Calculated properties

When the hafnium silver silicide HfAgSi [P$\bar{6}$m2, #187] is calculated with r2SCAN, the resistivity–mean free path product along the worst axis is 29.9 ×10⁻¹⁶ Ω m².